Computed values

## rhombohedral LiSr3AlSb2Se2(11-20) surface (R3m, no. 160)
r2SCAN+rVV10 results
γ_surf: 0.7 J/m²

## orthorhombic Ca2NiAg (Cmcm, no. 63)
r2SCAN results
formation energy from the elements: -0.1 eV/atom

## hexagonal YMgAg (P-62m, no. 189), P at infinite dilution
r2SCAN results
remark: it replaces Ag
dissolution enthalpy under solute-saturated conditions: 0.53 eV
solute-induced volume change: -12.0 Å³ per solute atom

## tetragonal RbLiFeBr4 (I-4, no. 82)
HSE06 results
calculated band gap: 3.7 eV

## hexagonal Ba3Ni(CN)3 (P6_3/m, no. 176)
r2SCAN results
imaginary part of the dielectric constant due to interband transitions at 3 eV: 2.3
imaginary part of the dielectric constant due to interband transitions at 5 eV: 1.9

## monoclinic Ac5Rh2O12 (C2/m, no. 12)
r2SCAN results
remark: without scattering by spins
κL along a at 300 K (BTE, r2SCAN): 6.61 W/(m·K)
BTE-calculated b-direction phonon thermal conductivity κph at 300 K in r2SCAN: 10.18 W/(m·K)
r2SCAN BTE lattice thermal conductivity along c at 300 K: 5.55 W/(m·K)
Tr(κL)/3 of the isotopically pure material at 300 K (BTE, r2SCAN functional): 7.52 W/(m·K)
lattice contribution to the thermal conductivity at 300 K, maximized over direction (Boltzmann equation, r2SCAN functional): 10.18 W/(m·K)

## RbTlSiSe2S (C2/m)
r2SCAN+rVV10 results
number of electrons in occupied 4p states per Rb atom: 6.0
occupied Rb 4p band centre relative to the VBM: -10.51 eV
number of electrons in occupied 6s states per Tl atom: 1.9
occupied Tl 6s band centre relative to the VBM: -4.04 eV
number of electrons in occupied 6p states per Tl atom: 1.0
number of electrons in occupied 3p states per Si atom: 2.2

## monoclinic Ba6Pt2P (C2/m, no. 12)
r2SCAN+rVV10 results
closest Ba–Pt contact distance: 3.10 Å
closest Ba–P contact distance: 3.15 Å

## orthorhombic Ag2HgGeO4 (Fmm2, no. 42)
HSE06 + SOC results
ni at 600 K: 3.9e+16 cm⁻³
ni at 900 K: 1.1e+18 cm⁻³

## tetragonal Rb2MnBr2Cl2 (I4/mmm, no. 139), 1/1 SL
DD-r2SCANH results
remark: not the ground state
max. atomic spin moment ms: 4.653 Bohr magnetons

## W2Se3Te (R3m)
LDA results
calculated minimum direct energy gap: 0.968 eV

## cubic SrCaCd2 (Fm-3m, no. 225), at the lattice parameters of SrCaAg2
optPBE-vdW results
remark: without LO-TO splitting
maximum zone-center phonon frequency (no LO-TO splitting): 165 cm⁻¹

## NaCl-type AmTe
r2SCAN+rVV10 results
N(EF) including spin-orbit coupling: 0.33 per eV per atom

## orthorhombic La6Cu3Ni (Amm2, no. 38)
MACE-MPA-0 (machine-learned potential) results
maximum phonon frequency at Γ (simulation cell): 108.0 cm⁻¹

## monoclinic Ni5Pt(010) surface (C2/m, no. 12), 2 Ni termination above NiPt
r2SCAN results
mean in-plane tensile surface stress: 0.5 N/m

## triclinic Li4FeCrO6 (P1, no. 1)
HSE06 results
calculated band gap: 2.3 eV